{"formula": "K2Mn(SO4)2·2H2O", "sg": "P-1", "xc": "r2SCAN+U and HSE06", "frequency of the strongest IR mode [1/cm]": 1053, "integrated intensity of the strongest infrared absorption band [km/mol]": 1608, "sum of IR intensities [km/mol]": 13253, "max. polar LO freq. [1/cm]": 3626}
{"formula": "C8H2Mn2O6", "sg": "R-3", "xc": "r2SCAN+rVV10 and HSE06", "frequency of the strongest IR mode [1/cm]": 1421, "integrated intensity of the strongest infrared absorption band [km/mol]": 2644, "sum of IR intensities [km/mol]": 11060, "max. polar LO freq. [1/cm]": 3193}
{"formula": "tetragonal CaCrSi₄O₁₀", "sg": "P4/ncc, tetragonal", "xc": "r2SCAN+U and HSE06", "frequency of the strongest IR mode [1/cm]": 1059, "integrated intensity of the strongest infrared absorption band [km/mol]": 2587, "sum of IR intensities [km/mol]": 12409, "max. polar LO freq. [1/cm]": 1288}
{"formula": "YBiO4", "sg": "P2/c", "xc": "DFT-r2SCAN", "frequency of the strongest IR mode [1/cm]": 355, "integrated intensity of the strongest infrared absorption band [km/mol]": 843, "sum of IR intensities [km/mol]": 4700, "max. polar LO freq. [1/cm]": 644}
{"formula": "CdSc2S4", "sg": "Fd-3m", "xc": "DFT-r2SCAN", "frequency of the strongest IR mode [1/cm]": 229, "integrated intensity of the strongest infrared absorption band [km/mol]": 2319, "sum of IR intensities [km/mol]": 4362, "max. polar LO freq. [1/cm]": 389}
{"formula": "Bi2(SO4)3", "sg": "C2/c", "xc": "DFT-r2SCAN", "frequency of the strongest IR mode [1/cm]": 1002, "integrated intensity of the strongest infrared absorption band [km/mol]": 2781, "sum of IR intensities [km/mol]": 15842, "max. polar LO freq. [1/cm]": 1255}
{"formula": "monoclinic KLaGeSe₄", "sg": "P2₁, monoclinic", "xc": "r2SCAN+rVV10 and r2SCAN", "frequency of the strongest IR mode [1/cm]": 301, "integrated intensity of the strongest infrared absorption band [km/mol]": 162, "sum of IR intensities [km/mol]": 1147, "max. polar LO freq. [1/cm]": 315}
{"formula": "γ-SeO₂", "xc": "r2SCAN+rVV10 and r2SCAN", "frequency of the strongest IR mode [1/cm]": 509, "integrated intensity of the strongest infrared absorption band [km/mol]": 362, "sum of IR intensities [km/mol]": 2162, "max. polar LO freq. [1/cm]": 958}